Compound & Symmetry & System & expt. & Theory & Remark & Result \\
\hline
2H-silicon carbide & P63mc, #186 & +1.2% strain applied along the [1-100] axis & unstrained SiC (2H, P63mc): refractive index = 2.6686 (at 500 nm) & G0W0+BSE & - & index of refraction n at a wavelength of 589 nm accounting for electron-hole attraction 2.725 \\
Y6SeO12 & R-3, #148 & Y vacancy defect & - & HSE06 hybrid DFT & further charges may be stable & trap level E_t − E_v (3+/+) 0.95 eV; trap depth E_c − E_t (3+/+) 2.97 eV; trap level E_t − E_v (+/-) 1.57 eV; trap depth E_c − E_t (+/-) 2.35 eV; trap level E_t − E_v (-/3-) 1.97 eV; trap depth E_c − E_t (-/3-) 1.95 eV \\